DFT results

| Compound | Symmetry | System | Method | Remark | Result |
|---|---|---|---|---|---|
| TaNiP2 | Pnma | conduction electrons | r2SCAN+SOC | The undoped crystal's own electrons and holes change the coefficient by 10 μV/K or more up to 10²¹ per cm³ at 300 K, up to 10²¹ at 600 K and up to 10²¹ at 900 K, and the second set's often at heavier doping and lower temperature too. Those values, of which some even have their sign reversed, hang on the overlap, and on giving electrons and holes the same relaxation time. r2SCAN can close a real gap | Seebeck coefficient at 300 K (doping 1e+21 per cm³) 9 μV/K |
| KScH2As2O8 | C2/c | holes | HSE06+SOC | The holes are so heavy that they may hop rather than move in bands, which the calculation assumes | Seebeck coefficient at 300 K (doping 1e+18 per cm³) 771 μV/K; Seebeck coefficient at 300 K (doping 1e+19 per cm³) 572 μV/K; Seebeck coefficient at 300 K (doping 1e+20 per cm³) 374 μV/K; Seebeck coefficient at 300 K (doping 1e+21 per cm³) 181 μV/K |
| yttrium(III) fluoride | Cmcm | mobile holes (h⁺) | r2SCAN+SOC | - | Seebeck coefficient at 300 K (doping 1e+18 per cm³) 769 μV/K; Seebeck coefficient at 300 K (doping 1e+19 per cm³) 571 μV/K; Seebeck coefficient at 300 K (doping 1e+20 per cm³) 376 μV/K; Seebeck coefficient at 300 K (doping 1e+21 per cm³) 200 μV/K |
| C3H4KN7O | P21 | conduction electrons | HSE06+SOC | The electrons are so heavy that they may hop rather than move in bands, which the calculation assumes | Seebeck coefficient at 300 K (doping 1e+18 per cm³) -667 μV/K; Seebeck coefficient at 300 K (doping 1e+19 per cm³) -469 μV/K; Seebeck coefficient at 300 K (doping 1e+20 per cm³) -275 μV/K; Seebeck coefficient at 300 K (doping 1e+21 per cm³) -114 μV/K |
| elpasolite-type (NH4)2NaAlF6 | - | conduction electrons | r2SCAN+SOC | - | Seebeck coefficient at 300 K (doping 1e+18 per cm³) -413 μV/K; Seebeck coefficient at 300 K (doping 1e+19 per cm³) -221 μV/K; Seebeck coefficient at 300 K (doping 1e+20 per cm³) -72 μV/K |
| Hg3ZnS4 | P-43m | electrons | r2SCAN+SOC | The undoped crystal's own electrons and holes change the coefficient by 10 μV/K or more up to 10¹⁸ per cm³ at 600 K and up to 10¹⁸ at 900 K, and the second set's often at heavier doping and lower temperature too. Those values hang on the gap, and on giving electrons and holes the same relaxation time. r2SCAN usually makes a gap too narrow. HSE06 gives these bands a gap of 1.04 eV | Seebeck coefficient at 300 K (doping 1e+18 per cm³) -156 μV/K; Seebeck coefficient at 300 K (doping 1e+19 per cm³) -53 μV/K |
| wolframite-type ScTaO4 | P2/c | holes | HSE06+SOC | - | Seebeck coefficient at 300 K (doping 1e+18 per cm³) 730 μV/K; Seebeck coefficient at 300 K (doping 1e+19 per cm³) 532 μV/K; Seebeck coefficient at 300 K (doping 1e+20 per cm³) 337 μV/K; Seebeck coefficient at 300 K (doping 1e+21 per cm³) 166 μV/K |
| SrGeSe2 | Pmc21 | conduction electrons | r2SCAN+SOC | The undoped crystal's own electrons and holes change the coefficient by 10 μV/K or more up to 10¹⁸ per cm³ at 900 K, and the second set's often at heavier doping and lower temperature too. Those values hang on the gap, and on giving electrons and holes the same relaxation time. r2SCAN usually makes a gap too narrow. HSE06 gives these bands a gap of 1.07 eV | Seebeck coefficient at 300 K (doping 1e+18 per cm³) -379 μV/K; Seebeck coefficient at 300 K (doping 1e+19 per cm³) -190 μV/K; Seebeck coefficient at 300 K (doping 1e+20 per cm³) -56 μV/K |
| AuGaSe2 | P42/m | conduction electrons | HSE06+SOC | - | Seebeck coefficient at 300 K (doping 1e+18 per cm³) -458 μV/K; Seebeck coefficient at 300 K (doping 1e+19 per cm³) -266 μV/K; Seebeck coefficient at 300 K (doping 1e+20 per cm³) -116 μV/K; Seebeck coefficient at 300 K (doping 1e+21 per cm³) -41 μV/K |
| Sr5Bi2OS | P4/mmm | mobile holes (h⁺) | HSE06+SOC | - | Seebeck coefficient at 300 K (doping 1e+18 per cm³) 324 μV/K; Seebeck coefficient at 300 K (doping 1e+19 per cm³) 150 μV/K; Seebeck coefficient at 300 K (doping 1e+20 per cm³) 32 μV/K |
| MgPd2PtO6 | Cmmm | electrons | r2SCAN+SOC | The undoped crystal's own electrons and holes change the coefficient by 10 μV/K or more up to 10²⁰ per cm³ at 300 K, up to 10²¹ at 600 K and up to 10²¹ at 900 K, and the second set's often at heavier doping and lower temperature too. Those values, of which some even have their sign reversed, hang on the gap, and on giving electrons and holes the same relaxation time. r2SCAN usually makes a gap too narrow. HSE06 gives these bands a gap of 0.32 eV | Seebeck coefficient at 300 K (doping 1e+18 per cm³) 102 μV/K; Seebeck coefficient at 300 K (doping 1e+19 per cm³) 90 μV/K; Seebeck coefficient at 300 K (doping 1e+20 per cm³) -36 μV/K; Seebeck coefficient at 300 K (doping 1e+21 per cm³) -91 μV/K |
| PdSe6Br2 | P-1 | conduction electrons | HSE06+SOC | - | Seebeck coefficient at 300 K (doping 1e+18 per cm³) -641 μV/K; Seebeck coefficient at 300 K (doping 1e+19 per cm³) -442 μV/K; Seebeck coefficient at 300 K (doping 1e+20 per cm³) -248 μV/K; Seebeck coefficient at 300 K (doping 1e+21 per cm³) -84 μV/K |
| PbZrO4 | I41md | mobile holes (h⁺) | r2SCAN+SOC | - | Seebeck coefficient at 300 K (doping 1e+18 per cm³) 577 μV/K; Seebeck coefficient at 300 K (doping 1e+19 per cm³) 380 μV/K; Seebeck coefficient at 300 K (doping 1e+20 per cm³) 191 μV/K; Seebeck coefficient at 300 K (doping 1e+21 per cm³) 59 μV/K |
| YMgInS4 | Imma | conduction electrons | HSE06+SOC | - | Seebeck coefficient at 300 K (doping 1e+18 per cm³) -298 μV/K; Seebeck coefficient at 300 K (doping 1e+19 per cm³) -125 μV/K; Seebeck coefficient at 300 K (doping 1e+20 per cm³) -34 μV/K |
| scandium sesquitelluride | Fddd | mobile holes (h⁺) | r2SCAN+SOC | The undoped crystal's own electrons and holes change the coefficient by 10 μV/K or more up to 10¹⁹ per cm³ at 300 K, up to 10²⁰ at 600 K and up to 10²⁰ at 900 K, and the second set's often at heavier doping and lower temperature too. Those values, of which some even have their sign reversed, hang on the overlap, and on giving electrons and holes the same relaxation time. r2SCAN can close a real gap. HSE06 gives these bands a gap of 0.26 eV | Seebeck coefficient at 300 K (doping 1e+18 per cm³) -13 μV/K; Seebeck coefficient at 300 K (doping 1e+19 per cm³) 26 μV/K; Seebeck coefficient at 300 K (doping 1e+20 per cm³) 53 μV/K |
| SnSi2O6 | C2/c | electrons | r2SCAN+SOC | - | Seebeck coefficient at 300 K (doping 1e+18 per cm³) -403 μV/K; Seebeck coefficient at 300 K (doping 1e+19 per cm³) -213 μV/K; Seebeck coefficient at 300 K (doping 1e+20 per cm³) -69 μV/K |
| BaBiBS4 | C2/m | electrons | HSE06+SOC | - | Seebeck coefficient at 300 K (doping 1e+18 per cm³) -639 μV/K; Seebeck coefficient at 300 K (doping 1e+19 per cm³) -441 μV/K; Seebeck coefficient at 300 K (doping 1e+20 per cm³) -242 μV/K; Seebeck coefficient at 300 K (doping 1e+21 per cm³) -71 μV/K |
| diantimony trisulfide | P-1 | conduction electrons | r2SCAN+SOC | - | Seebeck coefficient at 300 K (doping 1e+18 per cm³) -470 μV/K; Seebeck coefficient at 300 K (doping 1e+19 per cm³) -275 μV/K; Seebeck coefficient at 300 K (doping 1e+20 per cm³) -110 μV/K; Seebeck coefficient at 300 K (doping 1e+21 per cm³) -32 μV/K |
| BaSn2O3 | C2/c | mobile holes (h⁺) | r2SCAN+SOC | - | Seebeck coefficient at 300 K (doping 1e+18 per cm³) 555 μV/K; Seebeck coefficient at 300 K (doping 1e+19 per cm³) 357 μV/K; Seebeck coefficient at 300 K (doping 1e+20 per cm³) 165 μV/K; Seebeck coefficient at 300 K (doping 1e+21 per cm³) 36 μV/K |
| calcium pentahydridoaluminate | P21/c | mobile holes (h⁺) | r2SCAN+SOC | - | Seebeck coefficient at 300 K (doping 1e+18 per cm³) 480 μV/K; Seebeck coefficient at 300 K (doping 1e+19 per cm³) 285 μV/K; Seebeck coefficient at 300 K (doping 1e+20 per cm³) 114 μV/K; Seebeck coefficient at 300 K (doping 1e+21 per cm³) 54 μV/K |
| YBi2O4Br | P4/mmm | conduction electrons | HSE06+SOC | - | Seebeck coefficient at 300 K (doping 1e+18 per cm³) -342 μV/K; Seebeck coefficient at 300 K (doping 1e+19 per cm³) -159 μV/K; Seebeck coefficient at 300 K (doping 1e+20 per cm³) -44 μV/K |
| strontium metaborate | P21/c | conduction electrons | r2SCAN+SOC | - | Seebeck coefficient at 300 K (doping 1e+18 per cm³) -526 μV/K; Seebeck coefficient at 300 K (doping 1e+19 per cm³) -335 μV/K; Seebeck coefficient at 300 K (doping 1e+20 per cm³) -180 μV/K; Seebeck coefficient at 300 K (doping 1e+21 per cm³) -65 μV/K |
| La3Ga2AlO9 | P-3m1 | conduction electrons | r2SCAN+SOC | - | Seebeck coefficient at 300 K (doping 1e+18 per cm³) -488 μV/K; Seebeck coefficient at 300 K (doping 1e+19 per cm³) -293 μV/K; Seebeck coefficient at 300 K (doping 1e+20 per cm³) -120 μV/K; Seebeck coefficient at 300 K (doping 1e+21 per cm³) -30 μV/K |
| calcium titanium trioxide | Cmcm | conduction electrons | HSE06+SOC | - | Seebeck coefficient at 300 K (doping 1e+18 per cm³) -561 μV/K; Seebeck coefficient at 300 K (doping 1e+19 per cm³) -365 μV/K; Seebeck coefficient at 300 K (doping 1e+20 per cm³) -188 μV/K; Seebeck coefficient at 300 K (doping 1e+21 per cm³) -73 μV/K |